When scheelite-type SrCrO4 is calculated with DFT (r2SCAN), the depth of the electron polaron state below the conduction band minimum is 1.51 eV and the self-trapping energy E_ST for electrons is 0.63 eV.